compound	theory	remark	result
Au(001) on Sc2Si2O7(110) (thortveitite structure)	r²SCAN+rVV10	this method failed a lab check: a work of adhesion's change between two substrates	work of separation 0.590 J/m²; work of adhesion (at most twice the metal's surface energy) 0.594 J/m²; contact angle 125 degrees
monoclinic NbSb₂ (201̄) on hexagonal LaSeF (101̄0)	r²SCAN+rVV10	this method failed a lab check: work of separation	work of separation 0.40 J/m²
trigonal La₂O₃ (0001) on trigonal La₂O₂Se (0001)	r²SCAN+rVV10	-	work of separation 2.19 J/m²; shortest distance across 2.38 Å; interface dipole -0.311 eV
fcc Cu (111) on orthorhombic ThS₂ (001)	r²SCAN+rVV10	this method failed a lab check: work of separation	work of separation 1.39 J/m²
α-Ga (001) on hexagonal ZnS (0001)A [4H polytype]	r²SCAN+rVV10	this method failed a lab check: work of separation	work of separation 0.96 J/m²
rhombohedral Ti₅Al₂C₃ (0001) on trigonal BaMg₂As₂ (0001)	r²SCAN+rVV10	this method failed a lab check: work of separation	work of separation 2.01 J/m²
Cr (110) coating on Ru-ended RuSi (111)	r²SCAN+rVV10	-	work of separation 4.03 J/m²; work of adhesion (at most twice the metal's surface energy) 4.03 J/m²; contact angle 73 degrees; spacing 1.95 Å
P3121 AlPO4(0001) on R-3c Fe2O3(0001)	r²SCAN+rVV10	-	work of separation 2.50 J/m²; shortest distance across 1.73 Å; interface dipole 3.36 eV